First-principles data

ScZnAl₂ in No. 123 by DFT-r2SCAN -> formation energy relative to the convex hull 3 meV per atom, E_coh 3.62 eV atom⁻¹, density of states at the Fermi level 0.29 per eV per atom, γ_bare 2.72 mJ/(mol K²), density 4.07 g/cc
Rb3AgCu2Br8 in P-3m1 by r2SCAN+rVV10 -> formation energy relative to the convex hull 43 meV per atom, E_coh 2.91 eV atom⁻¹, density of states at the Fermi level 0.36 per eV per atom, γ_bare 11.9 mJ/(mol K²), density 4.26 g/cc
LaBi₂RuO₈ in No. 65 by DFT-r2SCAN -> formation energy relative to the convex hull 142 meV per atom, E_coh 4.67 eV atom⁻¹, density of states at the Fermi level 0.27 per eV per atom, γ_bare 7.6 mJ/(mol K²), density 7.09 g/cc, formation enthalpy with spin-orbit coupling -1.470 eV atom⁻¹
Y₂Pd₃AgSi₄ in No. 115 by DFT-r2SCAN -> formation energy relative to the convex hull 66 meV per atom, E_coh 4.99 eV atom⁻¹, density of states at the Fermi level 0.33 per eV per atom, γ_bare 7.9 mJ/(mol K²), density 6.84 g/cc
Ca₂ScRh₅Si₂ in No. 127 by DFT-r2SCAN -> formation energy relative to the convex hull 23 meV per atom, E_coh 5.36 eV atom⁻¹, density of states at the Fermi level 0.34 per eV per atom, γ_bare 7.9 mJ/(mol K²), density 6.97 g/cc
CaPdAl₁₁ in No. 12 by DFT-r2SCAN -> formation energy relative to the convex hull 59 meV per atom, E_coh 3.72 eV atom⁻¹, density of states at the Fermi level 0.36 per eV per atom, γ_bare 11.0 mJ/(mol K²), density 3.29 g/cc
V₄Mn₃Rh in No. 123 by DFT-r2SCAN -> formation energy relative to the convex hull 57 meV per atom, E_coh 4.46 eV atom⁻¹, density of states at the Fermi level 0.85 per eV per atom, γ_bare 16.00 mJ/(mol K²), density 7.21 g/cc
VPd9Sb2 in P4/mmm by DFT-r2SCAN -> formation energy relative to the convex hull 44 meV per atom, E_coh 4.22 eV atom⁻¹, density of states at the Fermi level 0.63 per eV per atom, γ_bare 17.9 mJ/(mol K²), density 11.04 g/cc, formation enthalpy with spin-orbit coupling -0.328 eV atom⁻¹